{"formula": "F6 N1 S2 Sb1", "sg": "C2/m, monoclinic", "xc": "diffusion Monte Carlo on cohesion (with LDA's fixed nodes, against r²SCAN+rVV10)", "DMC correction to E_coh [eV per atom]": -0.10}
{"formula": "YAP (yttrium orthoaluminate)", "xc": "diffusion Monte Carlo on cohesion (with LDA's fixed nodes, against r²SCAN)", "DMC correction to E_coh [eV per atom]": 0.07}
{"formula": "Cs2BrCl", "sg": "R-3m", "xc": "diffusion Monte Carlo on cohesion (with LDA's fixed nodes, against r²SCAN)", "DMC correction to E_coh [eV per atom]": 0.15}
{"formula": "As1 I1 Se1", "sg": "C2, monoclinic", "xc": "diffusion Monte Carlo on cohesion (with LDA's fixed nodes, against r²SCAN+rVV10)", "DMC correction to E_coh [eV per atom]": -0.20}